Computed values

crystal  symmetry  system  functional  result
LiVF3  P6322  -  DFT-r2SCAN  density 3.46 g/cm³; energy above competing phases 132 meV/atom; cohesive energy 4.74 eV/atom
InPO4  I41/amd  600 K  DFT-r2SCAN  lattice thermal conductivity (a) 3.6 W/(m K); lattice thermal conductivity (b) 3.6 W/(m K); lattice thermal conductivity (c) 5.0 W/(m K)